* BaBSe3 (space group P1): r2SCAN meta-GGA harmonic average of the effective mass of holes over crystal directions 1.957 m_0, isotropic shear modulus μ (Hill approximation) 10.18 GPa, Young's modulus (Voigt–Reuss–Hill average) 26.69 GPa, ν_VRH 0.311, polycrystalline longitudinal sound velocity 2.925 km/s
* CdNiS2O8 (space group P-3m1): HSE06 hybrid DFT computed direct band gap 5.35 eV
* AlCdCuS3 (space group Cm), holes: r2SCAN with spin–orbit coupling (remark: The undoped crystal's own electrons and holes change the coefficient by 10 μV/K or more up to 10¹⁸ per cm³ at 900 K, and the second set's often at heavier doping and lower temperature too. Those values hang on the gap, and on giving electrons and holes the same relaxation time. r2SCAN usually makes a gap too narrow. HSE06 gives these bands a gap of 1.93 eV) absolute Seebeck coefficient S(T = 300 K) at doping level N = 1e+18 cm⁻³ 616 uV/K, absolute Seebeck coefficient S(T = 300 K) at doping level N = 1e+19 cm⁻³ 417 uV/K, absolute Seebeck coefficient S(T = 300 K) at doping level N = 1e+20 cm⁻³ 219 uV/K, absolute Seebeck coefficient S(T = 300 K) at doping level N = 1e+21 cm⁻³ 52 uV/K
* glassy Si0.59Al0.41O0.77N0.683: r2SCAN meta-GGA (remark: a learned potential made the glass) static dielectric constant ε0 8.020